Calculated properties

ZrCu2SSeTe in C2/m, No. 12 by r2SCAN meta-GGA -> volume of the unit cell (24 atoms) 549.7 Å³
ZrCuBa2Te5 in Cmc21, No. 36 by r2SCAN+rVV10 -> unit-cell volume (36 atoms) 1178 Å³, volume per atom 32.73 Å³
ZrTa2Ti3Sn3 in Amm2 by PET-MAD-S 1.6 (machine-learned potential) -> cell volume (Z = 2) 352.4 Å³
Zr3Ca2O8 in P-1, No. 2 by HSE06 hybrid DFT -> conventional cell volume (Z = 2) 348.7 Å³, volume per atom 13.41 Å³
MgPdF6 in Fm-3m by DFT (PBEsol) -> cell volume (32 atoms) 465.8 Å³, volume per atom 14.56 Å³
IrTiSi2 in P21/m, No. 11 by PET-OMat-S (machine-learned potential) -> unit cell volume 115.3 Å³, number of atoms in the cell 8, volume per atom 14.41 Å³
GaTlPAs in R3m, No. 160 by SevenNet-l3i5 (machine-learned potential) -> unit cell volume (hexagonal axes) 311.8 Å³, number of atoms in the cell 12, volume per atom 25.98 Å³
TaSi2C3 in I-4m2, No. 119 by r2SCAN meta-GGA -> volume of the conventional unit cell 139.9 Å³, number of formula units Z 2
ZnSe (zinc selenide) in R3m, No. 160 by HSE06 hybrid DFT -> conventional cell volume (hexagonal axes) 556.1 Å³, number of formula units Z 12
GeSb2Se4 in R3m, No. 160 by DFT-LDA -> unit cell volume (hexagonal axes, Z = 3) 511.8 Å³
Ca4BiTe2Br in I4/mmm by r2SCAN+D3(BJ) -> unit cell volume (Z = 2) 505.0 Å³
CdMg3S4 in P-43m, No. 215 by r2SCANh -> conventional cell volume 185.8 Å³, number of formula units Z 1
LuSc4 in I4/mmm by HSE06 hybrid DFT -> volume of the unit cell 264.6 Å³, number of formula units Z 2
Li2AgNaSe2 in P-4m2, No. 115 by PET-OMat-S (machine-learned potential) -> conventional cell volume (6 atoms) 129.3 Å³
FeNi3 in P63/mmc, No. 194 by SevenNet-0 (machine-learned potential) -> unit cell volume (8 atoms) 87.94 Å³
TlAgKCsCl6 in P4/nmm, No. 129 by DFT (PBEsol) -> volume of the unit cell 565.3 Å³, number of formula units Z 2
layered LiVO2 in R-3m by revPBE+D3 -> cell volume (hexagonal axes) 99.96 Å³, number of atoms in the cell 12
Fe5MoTi2B2 in P4/mbm, No. 127 by r2SCAN meta-GGA -> unit-cell volume 213.6 Å³, number of atoms in the cell 20
rock-salt YSb in Fm-3m by PW91 -> conventional cell volume 238.5 Å³, number of formula units Z 4
InZn2NaSe4 in R-3m, No. 166 by r2SCAN+rVV10 -> unit cell volume (hexagonal axes, Z = 3) 556.6 Å³
Sc3HgGa2 in P4/mmm by HSE06 hybrid DFT -> unit cell volume (6 atoms) 118.3 Å³
Ga2Mn in P4/mmm, No. 123 by r2SCAN meta-GGA -> cell volume V (Z = 1) 48.06 Å³, volume per atom 16.02 Å³
BeSr3N2O in P4/mmm, No. 123 by BLYP -> unit cell volume 126.5 Å³, number of atoms in the cell 7
Zr5PdSb3 in P63/mcm by r2SCAN meta-GGA -> volume of the conventional unit cell (18 atoms) 381.4 Å³, volume per atom 21.19 Å³
Sr2SCl2 in R-3m, No. 166 by r2SCAN+rVV10 -> cell volume (hexagonal axes) 443.7 Å³, number of formula units Z 3
K2PdCl4 (potassium tetrachloropalladate(II)) in P4/mmm, No. 123 by HSE06 hybrid DFT -> unit cell volume 212.5 Å³, number of atoms in the cell 7, volume per atom 30.35 Å³
Sc3LuO6 in R-3, No. 148 by DFT (PBEsol) -> cell volume (hexagonal axes, 30 atoms) 383.5 Å³
MnP-type NiSi in Pnma by DFT (PBEsol) -> conventional cell volume 94.46 Å³, number of atoms in the cell 8
CdK2CsF5 in Immm, No. 71 by r2SCAN meta-GGA -> unit-cell volume 351.3 Å³, number of formula units Z 2
2H-copper aluminum oxide by DFT-LDA -> unit cell volume 76.89 Å³, number of formula units Z 2, volume per atom 9.612 Å³
As2TeSeS in P21/m, No. 11 by optB86b-vdW -> unit cell volume (Z = 4) 523.8 Å³, volume per atom 26.19 Å³
Hf4Fe3Ru in P4/mmm by r2SCAN meta-GGA -> cell volume 126.6 Å³, number of atoms in the cell 8